DFT results

| formula | case | theory | remark | VBM depth below vacuum [eV] |
|---|---|---|---|---|
| TlGeF3 | Zn substituting for Tl in a sheet, 1 in 4 | DFT-PBEsol | doubtful | 4.37 |
| chalcopyrite silver gallium diselenide (110) | slab thickness = 4.2 Å | DFT-HSE06 | - | 6.65 |